Q: What does r2SCAN meta-GGA give for Pt6Co5Mn [P2/m]?
A: The electric field gradient Vzz at Mn is -1.27 ×10²¹ V/m², the Mn NQCC (absolute value) is 10.1 MHz and the Mn NQR frequency ν_NQR (highest line) is 3.03 MHz.

Task: estimate the r2SCAN meta-GGA result for BiEuSrBaO6 [P-1].
Answer: electric field gradient Vzz at Ba -6.29 ×10²¹ V/m², Ba-site field-gradient asymmetry parameter 0.30, Ba NQCC (absolute value) 35.9 MHz, Ba NQR frequency ν_NQR (highest line) 18.2 MHz, electric field gradient Vzz at Sr -6.11 ×10²¹ V/m² and Sr-site field-gradient asymmetry parameter 0.21

Task: estimate the r2SCAN+rVV10 result for CuAgCl6 [P-1].
Answer: electric field gradient Vzz at Ag -1.91 ×10²¹ V/m², Ag-site field-gradient asymmetry parameter 0.43, electric field gradient Vzz at Cu -10.0 ×10²¹ V/m², Cu-site field-gradient asymmetry parameter 0.02, Cu NQCC (absolute value) 53.4 MHz and Cu NQR frequency ν_NQR (highest line) 26.7 MHz

Task: estimate the r2SCAN meta-GGA result for WFeCo2 [P4/mmm].
Answer: electric field gradient Vzz at W 1.61 ×10²¹ V/m², W-site field-gradient asymmetry parameter 0.00, electric field gradient Vzz at Fe 2.83 ×10²¹ V/m², Fe-site field-gradient asymmetry parameter 0.00, electric field gradient Vzz at Co 0.62 ×10²¹ V/m² and Co-site field-gradient asymmetry parameter 0.43

Task: estimate the r2SCAN meta-GGA result for CeCuNpS4 [P21/m].
Answer: electric field gradient Vzz at Cu 3.51 ×10²¹ V/m², Cu-site field-gradient asymmetry parameter 0.91, Cu NQCC (absolute value) 18.7 MHz and Cu NQR frequency ν_NQR (highest line) 10.5 MHz

Task: estimate the r2SCAN+rVV10 result for LiFr2SbCl6 [Fm-3m].
Answer: electric field gradient Vzz at Fr 0.00 ×10²¹ V/m², electric field gradient Vzz at Li 0.00 ×10²¹ V/m², electric field gradient Vzz at Sb 0.00 ×10²¹ V/m², electric field gradient Vzz at Cl 11.4 ×10²¹ V/m², Cl-site field-gradient asymmetry parameter 0.00 and Cl NQCC (absolute value) 22.5 MHz